Calculated properties

Y4Si3GeO14 (P21) by r2SCAN -> volume of the conventional unit cell 545.6 Å³, number of formula units Z 2
Ti2Ni2B3C2 (I4/mmm, no. 139) by PBE -> unit-cell volume 176.9 Å³, number of atoms in the cell 18
BaBeAsH (P3m1, no. 156) by HSE06 -> volume of the conventional unit cell 73.04 Å³, number of formula units Z 1, volume per atom 18.26 Å³
Y3ZnHgIn (I4/mmm, no. 139) by HSE12s -> unit-cell volume (Z = 4) 608.2 Å³